Calculated properties

| Crystal | Space group | Functional | Result |
|---|---|---|---|
| Pd4Ni4Si3Ge | I4mm | HSE06 hybrid DFT | unit-cell volume 304.5 Å³; number of formula units Z 2 |
| BiCu₂F₄S₂Sb | Amm2 | r2SCAN meta-GGA | unit cell volume (Z = 2) 344.8 Å³ |
| SiSn | F-43m | rSCAN | cell volume V (8 atoms) 218.9 Å³ |
| HfS2 | Fm-3m | DFT (PBEsol) | unit cell volume 233.6 Å³; number of formula units Z 4 |